{"compound": "FeTi4(PO4)6", "space_group": "C2", "method": "r2SCAN+U", "magnetic moment [μB/atom]": 0.11}
{"compound": "SrPd3O6", "space_group": "Cmmm", "method": "r2SCANh", "magnetic moment [μB/atom]": 0.00}
{"compound": "Fe2Co2Al", "space_group": "R-3m", "method": "r2SCAN", "magnetic moment [μB/atom]": 1.58}
{"compound": "Hf6CoTe2 (hafnium cobalt telluride)", "space_group": "P-62m, No. 189", "method": "r2SCAN", "magnetic moment [μB/atom]": 0.00}
{"compound": "NaAlSi (sodium aluminum silicide)", "space_group": "P4/nmm, No. 129", "method": "r2SCAN", "magnetic moment [μB/atom]": 0.00}
{"compound": "MgSb2", "space_group": "I4122", "method": "r2SCAN+rVV10", "magnetic moment [μB/atom]": 0.00}
{"compound": "Fe6Cu3PdNi2 intermetallic", "space_group": "P4/mmm, No. 123", "method": "BLYP", "magnetic moment [μB/atom]": 1.46}
{"compound": "cubic perovskite CsMnCl3", "system": "-1.5% biaxial strain parallel to (001)", "method": "HLE17", "magnetic moment [μB/atom]": 0.00}